Co<sub>2</sub>YSi<sub>2</sub> (I4/mmm) (element: Y) was studied in r2SCAN+rVV10, harmonic, where its 1D u<sub>rms</sub>(Y) at 298 K (r2SCAN) equals 0.063 Å.